Calculated properties

Within r2SCAN meta-GGA, Ni9Sn2Zn (P4/mmm) is found to have a convex hull distance ΔE_hull of 18 meV per atom, a cohesion energy of 4.27 eV atom⁻¹, a total density of states (TDOS) at E_F of 0.63 per eV per atom, a bare Sommerfeld coefficient of 17.6 mJ/(mol K²), a ρ of 9.54 g/cm³ and a heat of formation with spin-orbit effects included of -0.113 eV atom⁻¹.
Within r2SCAN meta-GGA, Li4NiHgSn2 (P-4m2) is found to have a convex hull distance ΔE_hull of 16 meV per atom, a cohesion energy of 2.60 eV atom⁻¹, a total density of states (TDOS) at E_F of 0.29 per eV per atom, a bare Sommerfeld coefficient of 5.44 mJ/(mol K²), a ρ of 6.58 g/cm³ and a heat of formation with spin-orbit effects included of -0.375 eV atom⁻¹.
LaMg2Sb2 (I4/mmm) was studied in r2SCAN+rVV10, where its convex hull distance ΔE_hull equals 105 meV per atom, its cohesion energy equals 3.44 eV atom⁻¹, its total density of states (TDOS) at E_F equals 0.33 per eV per atom, its bare Sommerfeld coefficient equals 3.85 mJ/(mol K²), its ρ equals 5.35 g/cm³ and its heat of formation with spin-orbit effects included equals -0.749 eV atom⁻¹.
Within r2SCAN meta-GGA, Ga3PdRh2 (P4/mmm) is found to have a convex hull distance ΔE_hull of 46 meV per atom, a cohesion energy of 4.57 eV atom⁻¹, a total density of states (TDOS) at E_F of 0.32 per eV per atom, a bare Sommerfeld coefficient of 4.62 mJ/(mol K²) and a ρ of 10.38 g/cm³.
In5Sn6 (C2/m) was studied in r2SCAN meta-GGA, where its convex hull distance ΔE_hull equals 91 meV per atom, its cohesion energy equals 2.78 eV atom⁻¹, its total density of states (TDOS) at E_F equals 0.42 per eV per atom, its bare Sommerfeld coefficient equals 10.9 mJ/(mol K²), its ρ equals 6.96 g/cm³ and its heat of formation with spin-orbit effects included equals 0.091 eV atom⁻¹.
Within r2SCAN meta-GGA, Cu5Pd6V (Cmmm) is found to have a convex hull distance ΔE_hull of 0.0 meV per atom, a cohesion energy of 4.23 eV atom⁻¹, a total density of states (TDOS) at E_F of 0.46 per eV per atom, a bare Sommerfeld coefficient of 13.1 mJ/(mol K²) and a ρ of 10.38 g/cm³.
Within r2SCAN meta-GGA, AgCa2Cu3Ge4 (P-4m2) is found to have a convex hull distance ΔE_hull of 69 meV per atom, a cohesion energy of 3.75 eV atom⁻¹, a total density of states (TDOS) at E_F of 0.35 per eV per atom, a bare Sommerfeld coefficient of 8.3 mJ/(mol K²) and a ρ of 6.17 g/cm³.
Pt5SbY (P4/mmm) was studied in r2SCAN meta-GGA, where its convex hull distance ΔE_hull equals 0.0 meV per atom, its cohesion energy equals 5.79 eV atom⁻¹, its total density of states (TDOS) at E_F equals 0.15 per eV per atom, its bare Sommerfeld coefficient equals 2.52 mJ/(mol K²), its ρ equals 15.53 g/cm³ and its heat of formation with spin-orbit effects included equals -0.725 eV atom⁻¹.
Within r2SCAN meta-GGA, Ca2Cu7Ga (P-4m2) is found to have a convex hull distance ΔE_hull of 112 meV per atom, a cohesion energy of 3.51 eV atom⁻¹, a total density of states (TDOS) at E_F of 0.43 per eV per atom, a bare Sommerfeld coefficient of 10.2 mJ/(mol K²) and a ρ of 6.03 g/cm³.
CrRh9Sc2 (P4/mmm) was studied in r2SCAN meta-GGA, where its convex hull distance ΔE_hull equals 8 meV per atom, its cohesion energy equals 5.52 eV atom⁻¹, its total density of states (TDOS) at E_F equals 0.86 per eV per atom, its bare Sommerfeld coefficient equals 24.2 mJ/(mol K²) and its ρ equals 10.28 g/cm³.
Within r2SCAN meta-GGA, Ag3AuF12 (P-1) is found to have a convex hull distance ΔE_hull of 0.0 meV per atom, a cohesion energy of 2.60 eV atom⁻¹, a total density of states (TDOS) at E_F of 0.07 per eV per atom, a bare Sommerfeld coefficient of 2.7 mJ/(mol K²), a ρ of 5.39 g/cm³ and a heat of formation with spin-orbit effects included of -1.212 eV atom⁻¹.
BiLaTe (P4/nmm) was studied in r2SCAN+rVV10, where its convex hull distance ΔE_hull equals 0.0 meV per atom, its cohesion energy equals 4.53 eV atom⁻¹, its total density of states (TDOS) at E_F equals 0.14 per eV per atom, its bare Sommerfeld coefficient equals 0.99 mJ/(mol K²), its ρ equals 8.09 g/cm³ and its heat of formation with spin-orbit effects included equals -1.432 eV atom⁻¹.